Compound; Space group; System; Method; Remark; Result
tetragonal Ta2ReAu3; P4/mmm; -; Meep, on r2SCAN; -; "extinction ratio of the wire grid at 365 nm 46.0 dB; TM transmittance of the wire-grid polarizer at 365 nm 61 %"
trigonal silver hexafluorotantalate; P-31c; hole carriers; r2SCAN + spin-orbit coupling; The holes are so heavy that they may hop rather than move in bands, which the calculation assumes; "Seebeck coefficient (1e+18 cm⁻³ doping, 600 K) 855 μV K⁻¹; Seebeck coefficient (1e+19 cm⁻³ doping, 600 K) 656 μV K⁻¹; Seebeck coefficient (1e+20 cm⁻³ doping, 600 K) 458 μV K⁻¹; Seebeck coefficient (1e+21 cm⁻³ doping, 600 K) 258 μV K⁻¹"
tetragonal PbLa2S4; I-42d; -; HSE06; -; "computed Eg (direct) 3.07 eV; computed Eg^SOC 2.54 eV"
D024 HfPt3; P6_3/mmc; -; r2SCAN; -; "wavenumber shift per unit pressure of the highest-lying mode 1.9 cm-1/GPa; −∂ln ν/∂ln V for the topmost phonon mode 2.55; lowest Grüneisen parameter among modes from 50 cm-1 upward 1.8; K0 250 GPa"
rhombohedral NaHg6F12; R-3; -; r2SCAN; -; computed Eg^SOC 0.00 eV
spinel cadmium aluminate; -; -; r2SCAN; -; atomic volume 10.5 A^3/atom
BaCo4Pt2; P42/mnm; -; r2SCAN; -; magnetization M 1.21 μB per atom
cubic LaPd4Hg; F-43m; -; HSEsol; -; density of states within about 0.4 eV of the Fermi energy 0.291 states/eV per atom
cubic Li9NSe3; Pm-3m; in the Li9NS3 lattice; HLE16; -; computed bandgap 3.45 eV
La2Au3ZnGa4; P-4m2; -; r2SCAN; -; "Zn quadrupolar coupling constant CQ (absolute value) 10.7 MHz; highest Zn NQR frequency 3.21 MHz"
tetragonal HfRu4Zn2Ge; P4/mmm; -; PBEsol+DMFT; -; "largest screened d-shell local moment in the paramagnetic phase 0.159 μB; highest instantaneous on-site magnetic moment of the d electrons 1.445 μB; ratio of the quasiparticle effective mass to the band mass 1.228"
La3CuSnSe7; P63; (11-22) surface; r2SCAN; -; E_surf 0.57 J/m²